Q: What does r2SCAN+rVV10 give for a self-trapped hole in SrCa2BiN in P4/mmm (remark: no self-trapped carrier was found)?
A: The E_trap is 0.00 eV.

Q: What does HSE06 give for Mn2V3W(PO4)6 in P1?
A: The maximum absolute local magnetic moment on Mn (atomic-sphere integration) is 4.33 Bohr magnetons, the maximum absolute local magnetic moment on V (atomic-sphere integration) is 1.53 Bohr magnetons and the maximum absolute local magnetic moment on W (atomic-sphere integration) is 0.43 Bohr magnetons.

Task: estimate the r2SCAN+rVV10 result for amorphous 55.2Ta2O5·35.2Y2O3·9.5HfO2 (remark: a learned potential made the glass).
Answer: Cahill-Pohl lower limit to the thermal conductivity at 300 K 0.81 W/m·K, Cahill-Pohl minimum thermal conductivity at high temperature 0.88 W/m·K, longitudinal sound velocity vl 4.42 km s⁻¹ and transverse sound velocity 2.27 km s⁻¹

Task: estimate the r2SCAN result for the (100) surface of orthorhombic ScPtAl in Pnma (top layer Sc, then Al).
Answer: outward shift δz of outer Sc atoms with respect to mid-slab -0.28 Å

Q: What does r2SCAN+U give for monoclinic Na5Mo2F13 in C2/m?
A: The mean Na Bader volume is 8.2 Å^3, the mean Mo Bader volume is 10.5 Å^3 and the mean F Bader volume is 14.6 Å^3.

Q: What does r2SCAN give for tetragonal Mg2Ir5ZnSi2 in P4/mbm?
A: The DOS at the Fermi level (SOC included) is 0.28 per eV per atom and the cohesive energy including spin-orbit coupling is 5.13 eV per atom.

Q: What does r2SCAN give for VRe in Pm-3m?
A: The plasma energy is 5.36 eV, the root-mean-square Fermi velocity is 5.66 ×10⁵ m/s and the product of electrical resistivity ρ and carrier mean free path λ is 10.6 ×10⁻¹⁶ Ω m².

Q: What does r2SCAN give for Hf2Zr3Rh in Cmmm?
A: The 5d-projected electron count per Hf site in the occupied bands is 3.0, the Hf 5d-band center vs. EF (occupied states) is -1.94 eV, the 4d-projected electron count per Zr site in the occupied bands is 3.1, the Zr 4d-band center vs. EF (occupied states) is -1.64 eV, the 4d-projected electron count per Rh site in the occupied bands is 8.3 and the Rh 4d-band center vs. EF (occupied states) is -3.30 eV.

Task: estimate the HSE06 result for the (110) surface of antifluorite beryllium carbide (top layer half a plane of Be2C, then Be2C, from the bulk band edges).
Answer: surface EA 2.79 eV

Q: What does r2SCAN give for orthorhombic RbCuSb2Se4·H2O in Pnma?
A: The CBM effective mass is 0.23 m_0.

Task: estimate the r2SCAN result for trigonal Ti3TaAl2C2 in P3m1.
Answer: plasma frequency along the a axis 3.7 eV and ωp (E ∥ c) 2.2 eV

Q: What does LAK give for β-tridymite SiO2 in P63/mmc?
A: The calculated energy gap is 5.59 eV.
Measurements on SiO2 (amorphous) find a band gap of 8.9 eV (approximate).